Simulation summary

* Zr3Pd3ZnIn2 (Amm2): DFT-r2SCAN bulk modulus 134 GPa
* Th₄N₄S₃ (Amm2, no. 38): DFT-HSE06 calculated least direct gap 2.86 eV, calculated band gap with spin-orbit coupling 2.65 eV
* RuSi₄P₄ (P1, no. 1), valence-band holes: r2SCAN + SOC Seebeck coefficient at 900 K (doping 1e+18 per cm³) 760 μV/K, Seebeck coefficient at 900 K (doping 1e+19 per cm³) 562 μV/K, Seebeck coefficient at 900 K (doping 1e+20 per cm³) 367 μV/K, Seebeck coefficient at 900 K (doping 1e+21 per cm³) 189 μV/K
* ZnAl₂O₄ (P4̄2m, no. 111): MACE-MPA-0 (machine-learned potential) bulk modulus 111 GPa [measured: ZnAl2O4 (gahnite, Fd-3m): bulk modulus 204 GPa (isothermal, third-order Birch-Murnaghan, K' = 4.9, multi-anvil XRD)]
* HfTiMoAu (P4mm, no. 99): DFT-r2SCAN unscreened plasma energy of free electrons 4.55 eV, least unscreened plasma energy over polarisations 4.32 eV, lowest plasmon 13.13 eV, sunlight absorbed by an opaque piece 43 %, daylight through a 10 nm film 18 %, width of hyperbolic range 0.00 eV
* Ba4Bi3O10 (I4/mmm): DFT-r2SCAN absorption of a small sphere in water (400 to 700 nm) 3.3 μm²/μm³, absorption of a small sphere in water (700 to 1350 nm) 24 μm²/μm³
* P63/m Si3N4(10-10) on P21/c LaTaO4(100): r2SCAN+rVV10 work of separation 2.44 J/m², shortest distance across 1.69 Å, interface dipole 2.72 eV
* 2H-NbS₂, relaxed from the trigonal prismatic 2H phase: rVV10 density of states within about 0.2 eV of the Fermi level 0.961 states/eV per atom, shear modulus (Hill average) 20.47 GPa, Young's modulus (Hill average) 54.24 GPa, elastic constant C11 163.6 GPa, elastic constant C12 63.40 GPa, elastic constant C13 12.82 GPa
* InGeP (P6₃mc, no. 186), -3% (112̄0) biaxial strain: PET-OMAD-S (machine-learned potential) volume 20.6 Å³ per atom
* Sc₂MnSi₂ (P4/mbm, no. 127): DFT-r2SCAN bulk modulus 98 GPa
* FrRbNaSb (P3̄m1, no. 164): DFT-r2SCAN (remark: doubtful) hole mass (harmonic mean over directions) 0.904 m_e
* SrAl₂P₂ (P6₃/mmc, no. 194): optPBE-vdW (remark: without LO-TO splitting) top optical phonon 431 cm⁻¹